| compound | symmetry | case | experiment | theory | remark | result |
|---|---|---|---|---|---|---|
| triclinic La₇ThTa₇SiO₃₂(1 0 0) slab | P1 | - | - | r²SCAN | - | γ_surf 0.95 J/m2 |
| monoclinic In₇Cr₉S₂₄ | Cm | - | - | r²SCAN | - | calculated E_gap 0.79 eV |
| half-Heusler NbIrGe | - | conduction-band electrons | - | HSE06 + SOC | - | maximum power factor divided by relaxation time at 600 K with a Seebeck coefficient magnitude of at least 100 μV/K 19 ×10¹⁰ W/(m K² s); maximum power factor divided by relaxation time at 900 K with a Seebeck coefficient magnitude of at least 100 μV/K 44 ×10¹⁰ W/(m K² s) |
| Ca3Sc3Si2TaO14 | P321 | - | - | PBEsol | doubtful | average electron effective mass 4.63 m₀ |
| RbLi6TaO6 | R-3m | - | - | r²SCAN | - | binding energy per atom relative to free atoms (SOC included) 4.86 eV per atom |
| triclinic Ba₂Ru₇O₁₈ | P-1 | - | - | r²SCAN | - | volume per atom 12.1 Å³/atom |
| tetragonal cesium strontium chloride | - | - | - | PBEsol | - | average high-frequency dielectric constant 2.684; orientationally averaged refractive index in the long-wavelength limit 1.638; double refraction (n_e − n_o) 0.018 |
| tetragonal La₃Zr | I4/mmm | - | - | r²SCAN | - | volume per atom 32.2 Å³/atom |
| tetragonal HfZrN₂ | P4/mmm | - | - | r²SCAN | - | Allen-Dynes logarithmic average frequency ω_ln calculated with the r2SCAN functional 26.0 meV; intrinsic London penetration depth calculated with r²SCAN 30 nm; r2SCAN superconducting coherence length in the clean limit 56 nm; Fermi-surface variation of the superconducting energy gap Δ calculated with r2SCAN 49 %; λ_ep⟨(ħω)²⟩ with the r²SCAN functional 1212 meV² |
| chalcopyrite ZnGeP2 | I-42d | - | electronic permittivity = 10.07 (chalcopyrite) | HSEsol | - | clamped-ion dielectric permittivity ε(∞) 9.75; wavenumber of the lowest optical phonon at the Γ point 100 cm⁻¹; highest Γ-point phonon frequency including LO–TO splitting 419 cm⁻¹ |
| hexagonal MnPdGe | P-62m | - | - | r²SCAN | - | real part ε_1 of the complex permittivity for 633 nm light -0.53; imaginary part of the dielectric function at 633 nm 18 |
| monoclinic SrRhBi(0 1 0) slab | P2₁/m | 6.8 Å thick film | - | HSE06 | - | electronic density of states near the Fermi level (within about 0.2 eV) 0.658 states/eV per atom |
| rhombohedral Na₂PbMnBr₆ | R3 | - | - | r2SCAN+U+rVV10 | - | electron DOS effective mass 5.3 m₀; effective density of states in the conduction band at 300 K 3e+20 cm^-3; energy of the next same-spin conduction band above the lowest conduction band 0.11 eV; effective hole mass 2.8 m₀; hole density-of-states effective mass 2.6 m₀; effective DOS N_v (T = 300 K) 1.1e+20 cm^-3 |
| rhombohedral IrAlF₆ | R-3 | - | - | r²SCAN | - | average electron effective mass 3.80 m₀ |
| O₀.₆₆₆₇Zr₀.₁₆₆₇Si₀.₁₆₆₇ glass | - | H atom occupying an O site, site-to-site average | - | HSE06 | this method failed its lab check; a learned potential made the glass; only 1 of 6 sites gave a value | U_eff (q = 0) -0.77 eV |
| hexagonal BaAuGe | P-6m2 | - | - | PET-OMat-S (machine-learned potential) | - | volume per atom 28.8 Å³/atom |